Calculated properties

## SnP [P-3m1]
MACE-MPA-0 (machine-learned potential) results
remark: doubtful: it relaxed to a cell whose proportions differ from the given one's by over 8%
volume of the unit cell: 100.5 Å³
number of atoms in the cell: 4

## ScInN2 [R-3m]
rev-vdW-DF2 results
volume of the unit cell (hexagonal axes, 12 atoms): 145.0 Å³
volume per atom: 12.08 Å³

## PbBiO2Cl [Cmcm]
vdW-DF-cx results
volume of the unit cell: 385.2 Å³
number of atoms in the cell: 20
volume per atom: 19.26 Å³

## TlBiSe2 [R-3m]
optB86b-vdW results
volume of the unit cell (hexagonal axes, Z = 3): 356.9 Å³

## LaTi2ScO6 [Cm]
PBEsol results
volume of the unit cell: 239.0 Å³
number of atoms in the cell: 20

## TaPd9Ga2 [P4/mmm]
r2SCAN results
volume of the unit cell (Z = 1): 178.3 Å³

## Hg3ZnSTe3 [R3m]
HSE06 results
volume of the unit cell (hexagonal axes): 747.8 Å³
number of atoms in the cell: 24
volume per atom: 31.16 Å³

## Pd8Ge [I4/mmm]
LDA results
volume of the unit cell: 254.4 Å³
number of formula units Z: 2

## NbRh2Zn [Fm-3m]
HSEsol+SOC results
volume of the unit cell (16 atoms): 227.3 Å³
volume per atom: 14.21 Å³

## BiSb3Se4Te2 [Pm]
PBE+D3(BJ) results
volume of the unit cell (Z = 1): 283.6 Å³

## HfSi2O6 [C2]
SevenNet-0 (machine-learned potential) results
volume of the unit cell (18 atoms): 301.3 Å³

## CuAgBr2 [P-4m2]
r2SCAN+D4 results
volume of the unit cell (Z = 1): 102.9 Å³

## Fe2Ni2Al [R-3m]
PET-OMat-S (machine-learned potential) results
volume of the unit cell (hexagonal axes): 174.8 Å³
number of formula units Z: 3

## CoPdNi2Ge4 [Pm]
PBE results
volume of the unit cell (Z = 1): 115.4 Å³
volume per atom: 14.42 Å³

## CsLi2ScBr6 [R-3]
r2SCAN+D3(BJ) results
volume of the unit cell (hexagonal axes, 30 atoms): 1006 Å³
volume per atom: 33.54 Å³

## chalcopyrite CuGaTe2
PET-OMAD-S (machine-learned potential) results
volume of the unit cell (Z = 4): 430.8 Å³

## Cs2ZnO2 [P21/c]
r2SCAN results
volume of the unit cell (Z = 4): 487.0 Å³

## CaLi2 [Imma]
PET-OMat-S (machine-learned potential) results
volume of the unit cell (Z = 4): 333.3 Å³
volume per atom: 27.77 Å³

## HfTiMoNi [P4mm]
LDA results
volume of the unit cell (Z = 1): 59.88 Å³
volume per atom: 14.97 Å³

## In3Al3NP5 [P3m1]
r2SCANh results
volume of the unit cell: 254.1 Å³
number of formula units Z: 1

## Hf3ZrMn4Rh4Ge4 [P-43m]
PBEsol results
volume of the unit cell: 227.5 Å³
number of formula units Z: 1

## K24Bi7AuCl48 [P-1]
HSEsol results
volume of the unit cell (80 atoms): 2503 Å³

## MgGe2ZnO4 [P3m1]
SevenNet-l3i5 (machine-learned potential) results
volume of the unit cell: 116.5 Å³
number of atoms in the cell: 8

## KCuCl4 [I4/mcm]
r2SCAN+U+rVV10 results
volume of the unit cell: 630.0 Å³
number of atoms in the cell: 24
volume per atom: 26.25 Å³

## Cu2CdSnSe3Te [Ama2]
r2SCAN results
volume of the unit cell (32 atoms): 831.6 Å³
volume per atom: 25.99 Å³

## NaCoIO6 [P312]
r2SCAN+U results
volume of the unit cell: 110.2 Å³
number of atoms in the cell: 9

## NaLiCu2O4 [P-1]
r2SCAN+D3(BJ)-ATM results
volume of the unit cell: 81.57 Å³
number of formula units Z: 1
volume per atom: 10.20 Å³

## Ti3Cu2Al [Pmmn]
LDA results
volume of the unit cell: 168.9 Å³
number of atoms in the cell: 12
volume per atom: 14.08 Å³

## GeAsSe [Pnna]
r2SCAN+D3(BJ) results
volume of the unit cell: 615.5 Å³
number of atoms in the cell: 24

## LaGaN [Cmcm]
r2SCAN results
volume of the unit cell (Z = 4): 219.1 Å³
volume per atom: 18.26 Å³

## Ta6AlSb [Pm-3]
PBEsol results
volume of the unit cell: 140.6 Å³
number of formula units Z: 1

## RbAlP [C2/m]
HSE06 results
volume of the unit cell: 312.0 Å³
number of formula units Z: 4